Simulation summary

At the HSE06 level, a nanosheet of HfZrS2Te2 shows an EA of 4.83 eV.
According to r2SCAN, a Cd dopant on a Ga site next to a P dopant on a N site (CdGa–PN) in α-gallium nitride (remark: Cd_Ga–P_N can rearrange into a lower defect) has a binding energy of the complex (Cd_Ga^0 + P_N^0 -> (Cd_Ga-P_N)^0, energy released on pairing) of 0.46 eV and a binding energy of the complex (Cd_Ga^- + P_N^0 -> (Cd_Ga-P_N)^-, energy released on pairing) of -0.19 eV.
According to r2SCAN+U, tantalite-(Mn) (manganese tantalate) (at 300 K) has a median mean free path of heat-carrying phonons of 38 nm, a median group velocity of heat-carrying phonons of 2.5 km/s and a τ_median of heat-conducting phonons of 13 ps.
According to PBEsol, triclinic AgZn3InS5 [P1] (at 4 GPa) has an ε(0) of 9.1.
At the r2SCAN level, monoclinic YAg3Al [P2_1/m] shows an E_form of -0.24 eV/atom.
At the r2SCAN level, tetragonal LaRu2Al2B [P4/mmm] shows an E_form of -0.68 eV/atom.
At the r2SCAN level, a (100) slab of cubic Ti3Zn3N [Fd-3m] (top layer Ti, then 2 Zn) shows a WF of 4.13 eV.
According to HSE06+D3, orthorhombic CsBeF3 [Pnma] has a total magnetic moment per atom of 0.00 μ_B/atom.
At the r2SCAN level, orthorhombic MoZn5 [Cmmm] shows an elastic Debye temperature θ_D of 386.7 K.
According to r2SCAN, monoclinic Mg2Zr [C2/m] has an unscreened intraband plasma energy of 3.36 eV, a minimum principal-axis bare plasma energy ħω_p,min of 3.26 eV, an energy of the lowest-lying plasmon of 13.04 eV, a plasmonic figure of merit −ε′/ε″ at 633 nm of 0.15, an α_s (opaque sample) of 38 % and a fraction of daylight transmitted by a 10-nm-thick film of 18 %.
According to r2SCAN+U, rhombohedral TlFe(SeO4)2 [R-3] has a magnitude of the Fe spin magnetic moment with spin-orbit coupling of 4.06 Bohr magnetons.
At the r2SCAN level, tetragonal Er2Mg2Ru [I4/mmm] shows an unscreened plasma frequency of 4.7 eV, a root mean square electron velocity on the Fermi surface of 0.66 ×10⁶ m/s, an ω_log of 15 meV, an α²F(ω)/ω-weighted RMS phonon energy of 19 meV, a λ⟨ω²⟩ of 80 meV² and a phonon energy at which the cumulative electron-phonon coupling λ(ω) reaches half its total of 17 meV.
According to r2SCAN + spin-orbit coupling, tetragonal Sc2CoAu [P4/mmm] has an orbital magnetic moment of scandium with spins along c of -0.003 Bohr magnetons, an orbital magnetic moment of cobalt with spins along c of 0.049 Bohr magnetons, a Sc orbital moment for magnetization along the a axis of -0.001 Bohr magnetons and a Co orbital moment for magnetization along the a axis of 0.060 Bohr magnetons.
According to r2SCAN+rVV10, triclinic C7H7NO3 [P-1] has an effective mass of conduction electrons along a direction inclined 26° to the reciprocal lattice vector a* of 1.2 m₀, an electron mass 13° off the [110] direction of 3.1 m₀ and an electron effective mass at 8° from the normal to the ab plane of 32 m₀.
According to r2SCAN, NaSm3GeS7 [P63] (at 300 K) has a κ_lat of 2.1 W/mK, an isotopically pure lattice thermal conductivity of 2.1 W/mK, a lattice thermal conductivity κ_L for 100 nm grains of 1.4 W/mK, a lattice thermal diffusivity (D_lat) of 1.2 mm²/s, a volumetric heat capacity at constant volume of 1.75 MJ/(m³ K) and a heat-capacity-weighted anharmonic phonon linewidth as a percentage of frequency of 1.8.
According to r2SCAN, hexagonal ZrSi2 (zirconium disilicide) [P6_222] has a real permittivity ε′ at 633 nm of 7.3 and an optical dielectric constant (imaginary part, 633 nm) of 23.
At the r2SCAN level, body-centered cubic niobium shows a TCR at 300 K of 0.35 % per K, a resistivity ρ at T = 77 K of 3.4 μΩ·cm, an electrical resistivity ρ at 300 K of a 8 nm wire oriented along the most favourable of the three axes of 25 μΩ·cm, a current-weighted carrier mean free path ℓ (300 K) of 2.4 nm, a Drude relaxation time at 300 K of 3.0 fs and an electronic part of the thermal conductivity at 300 K derived from the electrical resistivity via the W–F law of 38 W/mK.
At the r2SCAN level, orthorhombic Y2AlGe3 [Pnma] shows an average volume per atom of 21.1 Å^3/atom.
At the r2SCAN+rVV10 with HSE06 band edges level, a cubic ThTe(110) contact on cubic CsPbF3(110) (remark: this method failed a lab check: a barrier's change between two metals on one substrate) shows a Schottky barrier to the conduction band of 1.07 eV and a Schottky barrier to the valence band of 1.69 eV.
At the r2SCAN shifted to the HSE06 gap level, CaTi2O5 [Cmcm] shows a n (E ∥ a, λ = 589 nm) of 1.82, a real part of the refractive index for E ∥ b at 589 nm of 2.01 and a refractive index along the c axis at 589 nm of 1.84.
At the HSE06 level, the P–vacancy pair (PC–VC) in cubic diamond (carbon) (remark: shallow levels aren't counted) shows a most positive stable charge state of 1 e and a lower limit of the stable charge-state range of -1 e.
According to r2SCAN+rVV10, trigonal Cs2AgAlCl6 [P-3m1] has an average Bader volume of Cs of 37.7 Å^3, an average Bader volume of Ag of 19.2 Å^3, an average Bader volume of Al of 4.2 Å^3 and an average Bader volume of Cl of 30.0 Å^3.
At the r2SCAN level, tetragonal LaYCu2O2Se2 [P4mm] shows a maximum polar-mode LO frequency ω_LO of 559 cm⁻¹.
According to r2SCAN+rVV10 with HSE06 band edges, P4/mmm PdHg(101) on Pa-3 PtP2(100) (remark: this method failed a lab check: a barrier's change between two metals on one substrate) has a Schottky barrier to the conduction band of 0.97 eV and a Schottky barrier to the valence band of 0.79 eV.
According to r2SCAN+rVV10, monoclinic Mg2InBi [P2_1/m] has an unscreened intraband plasma energy of 3.91 eV, a minimum principal-axis bare plasma energy ħω_p,min of 3.46 eV, an energy of the lowest-lying plasmon of 12.34 eV, an α_s (opaque sample) of 36 %, a fraction of daylight transmitted by a 10-nm-thick film of 12 % and a spectral width of the indefinite-permittivity range of 0.00 eV.
According to r2SCAN, monoclinic Y6CoSe5 [C2/m] has a volume scaling exponent of the magnetic moment of -0.90 and a B of 66.1 GPa.
According to r2SCAN, triclinic FrNp2O6 [P-1] has a hull distance of 0.0 meV atom⁻¹, a crystal density of 7.47 g cm⁻³ and an E_form (SOC) of -3.071 eV/atom.
According to r2SCAN, tetragonal AgLiIn2Se4 [I-4] (remark: without LO-TO splitting) has a highest phonon wavenumber at q = 0 (without LO–TO splitting) of 322 cm⁻¹.
At the r2SCAN+rVV10 level, Im-3m W(111) on Fm-3m Au(111) shows an ideal work of separation of 3.49 J/m^2, a shortest film–substrate distance of 2.64 Å and a Φ(film) − Φ(substrate) of -0.981 eV.
According to DD-r2SCANH, tetragonal ZnSiN2 (zinc silicon nitride) [I-42d] (-1% biaxial strain in the (001) plane) has a calculated E_g of 5.32 eV.
According to r2SCAN, an Au dopant on a Cu site (AuCu) in tetragonal Ti2CuSn [P4/mmm] (1 in 8) has an average DOS within approximately ±0.4 eV of the Fermi level of 0.956 states/eV per atom.
According to r2SCAN, HfTi5C3 [C2/m] has a shear modulus μ of 111 GPa and a Young's modulus (Y) of 278 GPa.